{"formula": "Ba4SiGe3", "sg": "Cm, No. 8", "case": "-1.6% [010] uniaxial strain", "xc": "r2SCAN", "computed band-gap energy [eV]": 0.0}
{"formula": "TiCo5Al4", "sg": "P4/mmm", "case": "+2% uniaxial strain along [110]", "xc": "r2SCAN", "remark": "doubtful", "computed band-gap energy [eV]": 0.0}
{"formula": "NaSn2As3O12", "sg": "R-3c, No. 167", "xc": "HSE06", "computed band-gap energy [eV]": 4.1}
{"formula": "V2Nb2EuO11", "sg": "R-3m, No. 166", "xc": "HSE06", "computed band-gap energy [eV]": 0.2}